Simulation summary

ensemble Monte Carlo (on r²SCAN's valleys corrected by HSE06) run on chalcopyrite GaCuS2 (I-42d, #122) finished: electron drift velocity reduction from E_peak to 2E_peak = 30 %, peak electron drift velocity = 1.74 10⁷ cm/s, applied field needed to bring electrons to 90% of their highest drift velocity = 27 kV/cm, longitudinal electron mobility (∥ E, Monte Carlo) = 1000 cm² V⁻¹ s⁻¹, field Ep at the maximum of the electron velocity-field characteristic = 38 kV/cm, mean electron energy ⟨E⟩ (F = 100 kV/cm) = 0.635 eV